Simulation summary

formula, space group, functional, result
monoclinic Sr2Ti6O13, "C2/m, No. 12", r2SCAN, unit cell volume (Z = 2) 514.1 Å³
cubic CsFeO2, "P213, No. 198", HSE06, unit-cell volume (32 atoms) 604.8 Å³; volume per atom 18.90 Å³
orthorhombic SrCaHf2O6, "Imm2, No. 44", SevenNet-l3i5+D3(BJ) (machine-learned potential), cell volume V 265.4 Å³; number of formula units Z 2
orthorhombic Mo3Ru4Co, "Cmm2, No. 35", r2SCAN+rVV10, unit-cell volume (16 atoms) 221.7 Å³
cubic ordered Ba0.25Sr0.75O, "Pm-3m, No. 221", SevenNet-0 (machine-learned potential), volume of the conventional unit cell 151.2 Å³; number of atoms in the cell 8
WZ GaAs, -, r2SCAN, conventional cell volume 90.98 Å³; number of atoms in the cell 4
Sc4TiCo5, P4/mmm, r2SCAN, conventional cell volume (Z = 1) 149.9 Å³
trigonal MgGeTeO6, "P-31c, No. 163", r2SCAN, conventional cell volume 194.6 Å³; number of formula units Z 2
rhombohedral NaAg(CO3)2, "R-3, No. 148", r2SCAN, "volume of the unit cell (hexagonal axes, 30 atoms) 337.8 Å³"
rhombohedral SnGe2C, "R3m, No. 160", r2SCAN, cell volume V (hexagonal axes) 232.3 Å³; number of formula units Z 3; volume per atom 19.36 Å³
orthorhombic ZrNi5, "Cmmm, No. 65", vdW-DF3-opt2, cell volume V 144.9 Å³; number of formula units Z 2; volume per atom 12.07 Å³
trigonal CaZn2As2, "P-3m1, No. 164", r2SCAN+rVV10, volume of the conventional unit cell 102.7 Å³; number of formula units Z 1